{"formula": "A-type Y₂O₃", "sg": "P3̄m1", "case": "hydrogen interstitial", "xc": "r2SCAN with HSE06 band edges", "transition level ε(+1/-1) measured from the VBM [eV]": 3.38, "transition level ε(+1/-1) measured down from the CBM [eV]": 2.36}
{"formula": "trigonal Br1 Cl6 Nb3 S1", "sg": "P3m1", "xc": "r2SCAN+rVV10", "electric field gradient (EFG) Vzz at niobium nuclei [×10²¹ V/m²]": -9.90, "niobium electric field gradient (EFG) asymmetry parameter": 0.06, "Nb quadrupolar coupling constant CQ (absolute value) [MHz]": 76.6, "maximum niobium nuclear quadrupole resonance (NQR) frequency [MHz]": 12.8, "electric field gradient (EFG) Vzz at sulfur nuclei [×10²¹ V/m²]": -1.88, "sulfur electric field gradient (EFG) asymmetry parameter": 0.00}
{"formula": "C10H4Cl4N2O2", "sg": "C2/c", "xc": "r2SCAN+rVV10", "electron density-of-states effective mass [m0]": 6.5, "electron effective density of states (Nc) at 300 K [cm⁻³]": 4.2e+20, "ΔE to next CB [eV]": 0.00, "hole mass [m0]": 3.9, "hole density-of-states effective mass [m0]": 7.4, "effective density of states in the valence band at 300 K [cm⁻³]": 5.1e+20}
{"formula": "orthorhombic Ge3 Hf1 Ir3 Sc2", "sg": "Amm2", "xc": "r2SCAN", "interband contribution to ε2 at 3 eV": 17, "interband contribution to ε2 at 5 eV": 10}
{"formula": "tetragonal Ni1 Pt3 Zn4", "sg": "I4/mmm", "xc": "r2SCAN", "plasma energy [eV]": 7.07, "rms electron group velocity at EF [×10⁵ m/s]": 10.7, "λ × ρ0 [×10⁻¹⁶ Ω m²]": 11.0, "minimum plasma frequency [eV]": 6.22, "plasma frequency along the direction where it is highest [eV]": 8.53, "product of resistivity and electron mean free path along the most favourable axis [×10⁻¹⁶ Ω m²]": 7.56}
{"formula": "tetragonal Ca2 Ge1 O6 Sn1", "sg": "I4/m", "case": "at the lattice parameters of Ca₂TiGeO₆", "xc": "evGW@r2SCAN", "theoretical band gap [eV]": 6.04}
{"formula": "GdGaO3", "sg": "Pnma", "xc": "r2SCAN", "C44 [GPa]": 101, "C55 [GPa]": 78.8, "C66 [GPa]": 126}
{"formula": "trigonal Hf1 N2 Zn1", "sg": "P3m1", "case": "start: r²SCAN", "xc": "GW (G0W0 from r2SCAN)", "theoretical band gap [eV]": 3.37}
{"formula": "rhombohedral Ge1 Se1 Sn4 Te4", "sg": "R3m", "xc": "r2SCAN+rVV10", "energy offset between the first and second valence bands [eV]": 0.40}
{"formula": "Rh(111)–HfSe₂ monolayer interface", "xc": "r2SCAN+rVV10 with HSE06 band edges", "remark": "this method failed a lab check: a barrier's change between two contacts, against spectra", "electron barrier height [eV]": 0.340, "hole barrier height [eV]": 0.796}
{"formula": "monoclinic Am(NO₃)(SO₄)·3H₂O", "sg": "P2₁/m", "xc": "r2SCAN+rVV10", "μ_0M_s [T]": 0.37}
{"formula": "hexagonal Al1 Cd1 Gd3 S7", "sg": "P6₃", "xc": "r2SCAN", "theoretical band gap [eV]": 2.54}